Calculated properties

At the HSE06 hybrid DFT level, tetragonal Ta2FeZn (P4/mmm, no. 123) (remark: doubtful: it includes the strain energy of another functional's geometry) shows a formation energy of 0.3 eV per atom.
At the r²SCAN+rVV10 level, rhombohedral Nb4WSe10 (R3m, no. 160) shows a formation energy of -0.9 eV per atom.
At the r2SCAN meta-GGA level, orthorhombic La2CuGa3 (Pmm2, no. 25) shows a formation energy of -0.6 eV per atom.
At the r2SCAN meta-GGA level, cubic LiScAuAl (F-43m, no. 216) shows a formation energy of -0.7 eV per atom.
According to r²SCAN+rVV10, orthorhombic CaInBr3 (Cmcm, no. 63) has a formation energy of -1.7 eV per atom.
At the r²SCAN+D3(BJ) level, RbYLuF7 (Amm2) shows a formation energy of -4.2 eV per atom.
According to DFT (PBEsol), monoclinic SnGe5S6 (P2/m, no. 10) has a formation energy of -0.3 eV per atom.
According to r2SCAN meta-GGA, tetragonal Y2Co5P2 (P4/mmm, no. 123) has a formation energy of -0.5 eV per atom.
According to MACE-MPA-0 (machine-learned potential), ScTiPd4Al2 (P4/mmm) has a formation energy of -0.9 eV per atom.
At the r²SCAN+rVV10 level, RbCe2SbS8 (Cm) shows a formation energy of -1.4 eV per atom.
According to PET-MAD-S 1.6 (machine-learned potential), CGe2Pb3Si2 (Cm) has a formation energy of 0.5 eV per atom.
At the r²SCAN+rVV10 level, triclinic Po4O4(SeO3)(TeO3)3 (P1, no. 1) shows a formation energy of -1.1 eV per atom.